crystal	space group	functional	result
LiHF	Fmmm	r²SCAN+rVV10	nearest neighbours (H–H) 0.75 Å; nearest neighbours (Li–F) 1.93 Å
Li2PaIrO6	R-3	r²SCAN	nearest neighbours (Ir–O) 1.96 Å; nearest neighbours (Li–O) 1.96 Å; nearest neighbours (Pa–O) 2.18 Å
C16H14N4O2S	P-1	r²SCAN+rVV10	nearest neighbours (C–H) 1.08 Å; nearest neighbours (N–N) 1.29 Å; nearest neighbours (C–N) 1.37 Å; nearest neighbours (C–C) 1.38 Å; nearest neighbours (O–S) 1.44 Å
AcCuIO6	C2	r²SCAN	nearest neighbours (I–O) 1.87 Å; nearest neighbours (Cu–O) 1.94 Å; nearest neighbours (Ac–O) 2.51 Å